| formula | space group | functional | 450 nm reflectance [%] | 550 nm reflectance [%] | 633 nm reflectance [%] | 650 nm reflectance [%] |
|---|---|---|---|---|---|---|
| SrLaZn4 | P6/mmm | DFT-r2SCAN | 54 | 56 | 57 | 56 |
| Ni$_2$Nb$_3$Si | Fd$\bar{3}$m, cubic | DFT-r2SCAN | 54 | 54 | 56 | 57 |
| Au$_8$Cu$_2$Pt | C2/m, monoclinic | DFT-r2SCAN | 52 | 57 | 63 | 64 |
| Al$_9$AgSc$_2$ | P4/mmm, tetragonal | DFT-r2SCAN | 68 | 69 | 69 | 68 |
| Zr$_2$HfN | Cmc2$_1$, orthorhombic | DFT-r2SCAN | 50 | 55 | 53 | 53 |
| GaAu$_4$Cu$_3$ | Cmmm, orthorhombic | DFT-r2SCAN | 62 | 65 | 71 | 72 |
| VPdS$_2$ | R3m, rhombohedral | DFT-r2SCAN | 49 | 45 | 42 | 42 |
| GaZnLa$_4$N | Cmcm, orthorhombic | DFT-r2SCAN | 52 | 53 | 53 | 53 |
| Mg$_3$Ca$_5$ | I4/mcm, tetragonal | DFT-r2SCAN | 75 | 83 | 85 | 85 |
| NiV$_6$Si | Pm$\bar{3}$, cubic | DFT-r2SCAN | 61 | 65 | 68 | 68 |
| Ag2HgGeTe4 | I-42m | r²SCAN+rVV10 | 31 | 29 | 29 | 30 |
| Sc$_2$Ce$_2$Si$_2$C | I4/mmm, tetragonal | DFT-r2SCAN | 44 | 42 | 43 | 43 |
| Co$_2$Y$_2$B$_2$C | C2/m, monoclinic | DFT-r2SCAN | 46 | 48 | 48 | 48 |
| Sn$_3$ZnPt$_4$Sr$_2$ | P$\bar{4}$m2, tetragonal | DFT-r2SCAN | 48 | 57 | 57 | 58 |
| InCu$_5$ | P$\bar{6}$2m, hexagonal | DFT-r2SCAN | 54 | 75 | 87 | 88 |
| Ta2V3Mn | R-3m | DFT-r2SCAN | 64 | 62 | 64 | 63 |
| Ag$_6$GeO$_8$Se | I4$_1$/amd, tetragonal | DFT-r2SCAN | 21 | 20 | 20 | 19 |
| AuPdSrBa | Amm2, orthorhombic | DFT-r2SCAN | 46 | 41 | 50 | 52 |
| AlGaIrRh | P4mm, tetragonal | DFT-r2SCAN | 43 | 44 | 45 | 45 |
| GaNiMg$_4$ | C2/c, monoclinic | DFT-r2SCAN | 70 | 69 | 70 | 70 |
| YbMgCd2 | Fm-3m | DFT-r2SCAN | 60 | 60 | 56 | 56 |
| Ti6PdN | P-1 | DFT-r2SCAN | 52 | 54 | 57 | 57 |
| TiNiRuPt | Pmmm | DFT-r2SCAN | 64 | 66 | 63 | 63 |
| IrNb$_4$Ta$_5$ | P4/mmm, tetragonal | DFT-r2SCAN | 49 | 58 | 65 | 66 |
| HfYLa$_2$N$_4$ | P2/m, monoclinic | DFT-r2SCAN | 24 | 22 | 17 | 15 |
| Sn6SbAs2Te3 | C2/m | r²SCAN+rVV10 | 76 | 71 | 74 | 75 |
| Ni$_4$Fe$_3$ | Immm, orthorhombic | DFT-r2SCAN | 59 | 63 | 62 | 62 |
| Sr3In4Pb | Cmcm | DFT-r2SCAN | 63 | 59 | 56 | 56 |
| InCuTi$_4$N$_2$ | P$\bar{6}$m2, hexagonal | DFT-r2SCAN | 50 | 50 | 50 | 50 |
| AuAgSe | C2/m, monoclinic | DFT-r2SCAN | 36 | 35 | 36 | 35 |
| AlTa$_4$B$_{10}$ | P6/mmm, hexagonal | DFT-r2SCAN | 53 | 60 | 66 | 66 |
| Zn$_{16}$RhLa$_2$ | R3m, rhombohedral | DFT-r2SCAN | 62 | 64 | 63 | 63 |